DFT results

HSE06+SOC run on triclinic C14H24Ag2F4O4S4 [P-1], electrons as charge carriers (remark: The electrons are so heavy that they may hop rather than move in bands, which the calculation assumes) finished: S at carrier concentration 1e+18 cm⁻³ and T = 900 K = -730 μV K⁻¹, S at carrier concentration 1e+19 cm⁻³ and T = 900 K = -532 μV K⁻¹, S at carrier concentration 1e+20 cm⁻³ and T = 900 K = -332 μV K⁻¹, S at carrier concentration 1e+21 cm⁻³ and T = 900 K = -127 μV K⁻¹
r2SCAN+SOC run on BiMg2InO6 [R3], holes finished: S at carrier concentration 1e+18 cm⁻³ and T = 900 K = 881 μV K⁻¹, S at carrier concentration 1e+19 cm⁻³ and T = 900 K = 683 μV K⁻¹, S at carrier concentration 1e+20 cm⁻³ and T = 900 K = 485 μV K⁻¹, S at carrier concentration 1e+21 cm⁻³ and T = 900 K = 287 μV K⁻¹
HSE06+SOC run on hexagonal InMo3Se3 [P63/m], electrons as charge carriers finished: S at carrier concentration 1e+18 cm⁻³ and T = 900 K = -1 μV K⁻¹, S at carrier concentration 1e+19 cm⁻³ and T = 900 K = -1 μV K⁻¹, S at carrier concentration 1e+20 cm⁻³ and T = 900 K = -1 μV K⁻¹, S at carrier concentration 1e+21 cm⁻³ and T = 900 K = -25 μV K⁻¹
r2SCAN+SOC run on AgTeO3 [P21/m], electrons finished: S at carrier concentration 1e+18 cm⁻³ and T = 900 K = -696 μV K⁻¹, S at carrier concentration 1e+19 cm⁻³ and T = 900 K = -498 μV K⁻¹, S at carrier concentration 1e+20 cm⁻³ and T = 900 K = -300 μV K⁻¹, S at carrier concentration 1e+21 cm⁻³ and T = 900 K = -110 μV K⁻¹
HSE06+SOC run on SrZr4(PO4)6 [R-3], holes (remark: The holes are so heavy that they may hop rather than move in bands, which the calculation assumes) finished: S at carrier concentration 1e+18 cm⁻³ and T = 900 K = 847 μV K⁻¹, S at carrier concentration 1e+19 cm⁻³ and T = 900 K = 648 μV K⁻¹, S at carrier concentration 1e+20 cm⁻³ and T = 900 K = 450 μV K⁻¹, S at carrier concentration 1e+21 cm⁻³ and T = 900 K = 251 μV K⁻¹
HSE06+SOC run on orthorhombic Al2SnO5 [Cmcm], electrons as charge carriers finished: S at carrier concentration 1e+18 cm⁻³ and T = 900 K = -521 μV K⁻¹, S at carrier concentration 1e+19 cm⁻³ and T = 900 K = -325 μV K⁻¹, S at carrier concentration 1e+20 cm⁻³ and T = 900 K = -146 μV K⁻¹
r2SCAN+SOC run on cubic KMgBO3 [P213], valence-band holes (remark: The holes are so heavy that they may hop rather than move in bands, which the calculation assumes) finished: S at carrier concentration 1e+18 cm⁻³ and T = 900 K = 833 μV K⁻¹, S at carrier concentration 1e+19 cm⁻³ and T = 900 K = 634 μV K⁻¹, S at carrier concentration 1e+20 cm⁻³ and T = 900 K = 435 μV K⁻¹, S at carrier concentration 1e+21 cm⁻³ and T = 900 K = 234 μV K⁻¹
HSE06+SOC run on strontium sulfoapatite (Sr10(PO4)6S), valence-band holes (remark: The holes are so heavy that they may hop rather than move in bands, which the calculation assumes) finished: S at carrier concentration 1e+18 cm⁻³ and T = 900 K = 754 μV K⁻¹, S at carrier concentration 1e+19 cm⁻³ and T = 900 K = 556 μV K⁻¹, S at carrier concentration 1e+20 cm⁻³ and T = 900 K = 356 μV K⁻¹, S at carrier concentration 1e+21 cm⁻³ and T = 900 K = 146 μV K⁻¹
HSE06+SOC run on LiSrAl3N4 [P-1], electrons finished: S at carrier concentration 1e+18 cm⁻³ and T = 900 K = -607 μV K⁻¹, S at carrier concentration 1e+19 cm⁻³ and T = 900 K = -411 μV K⁻¹, S at carrier concentration 1e+20 cm⁻³ and T = 900 K = -235 μV K⁻¹, S at carrier concentration 1e+21 cm⁻³ and T = 900 K = -105 μV K⁻¹
r2SCAN+SOC run on orthorhombic BaCaMgTe3 [Cmcm], electrons as charge carriers finished: S at carrier concentration 1e+18 cm⁻³ and T = 900 K = -540 μV K⁻¹, S at carrier concentration 1e+19 cm⁻³ and T = 900 K = -344 μV K⁻¹, S at carrier concentration 1e+20 cm⁻³ and T = 900 K = -162 μV K⁻¹
HSE06+SOC run on monoclinic C12H22CaO14 (calcium gluconate) [C2], electrons as charge carriers finished: S at carrier concentration 1e+18 cm⁻³ and T = 900 K = -751 μV K⁻¹, S at carrier concentration 1e+19 cm⁻³ and T = 900 K = -553 μV K⁻¹, S at carrier concentration 1e+20 cm⁻³ and T = 900 K = -354 μV K⁻¹, S at carrier concentration 1e+21 cm⁻³ and T = 900 K = -153 μV K⁻¹
r2SCAN+SOC run on monoclinic Zr2TiNi2Pd2As4 [Pm], valence-band holes (remark: The undoped crystal's own electrons and holes change the coefficient by 10 μV/K or more up to 10²⁰ per cm³ at 300 K, up to 10²¹ at 600 K and up to 10²¹ at 900 K, and the second set's often at heavier doping and lower temperature too. Those values, of which some even have their sign reversed, hang on the overlap, and on giving electrons and holes the same relaxation time. r2SCAN can close a real gap. HSE06 gives these bands no gap) finished: S at carrier concentration 1e+18 cm⁻³ and T = 900 K = -7 μV K⁻¹, S at carrier concentration 1e+19 cm⁻³ and T = 900 K = -6 μV K⁻¹, S at carrier concentration 1e+20 cm⁻³ and T = 900 K = -2 μV K⁻¹, S at carrier concentration 1e+21 cm⁻³ and T = 900 K = 25 μV K⁻¹